SiI4 [Pbcn] by r2SCAN → volume of the conventional unit cell 943.2 Å³, number of atoms in the cell 20
GeSb2Se6 [P21/m] by r2SCAN+rVV10 → conventional cell volume (72 atoms) 1936 Å³
Ca2SrAs2 [P-3m1] by r2SCAN+SOC → conventional cell volume (5 atoms) 153.0 Å³
Hg2ZnTe3 [Imm2] by PBE → unit cell volume 411.7 Å³, number of formula units Z 2
Zr2PbCaO6 [Pmm2] by r2SCAN → unit cell volume 143.9 Å³, number of atoms in the cell 10
GaAlSrB2O7 [R3] by HSE06 → cell volume (hexagonal axes, Z = 3) 515.3 Å³, volume per atom 14.31 Å³
AlGa2YN4 [I-4m2] by r2SCAN → unit cell volume (16 atoms) 172.8 Å³
Al2Y5LaO12 [Cm] by r2SCAN → unit-cell volume 537.7 Å³, number of atoms in the cell 40, volume per atom 13.44 Å³
WNb2TaP4 [Pmm2] by HSE06 → conventional cell volume (Z = 1) 121.9 Å³, volume per atom 15.23 Å³
ordered SiSe1.5S0.5 [C2] by r2SCAN → cell volume (12 atoms) 305.0 Å³
SnKO2F [P4/mmm] by r2SCAN → unit cell volume 68.80 Å³, number of formula units Z 1, volume per atom 13.76 Å³
Al3LaBa2O9 [P-3m1] by LDA → cell volume V 168.4 Å³, number of formula units Z 1
InCuPt2 [Cmmm] by PET-MAD-S 1.6 (machine-learned potential) → unit cell volume 124.0 Å³, number of formula units Z 2
Ga3AlCr [R-3m] by r2SCAN → volume of the conventional unit cell (hexagonal axes) 264.9 Å³, number of atoms in the cell 15
CsCl-type InRh by LDA → unit cell volume 31.75 Å³, number of atoms in the cell 2
In2CS [I-42d] by LDA → volume of the unit cell (Z = 4) 315.5 Å³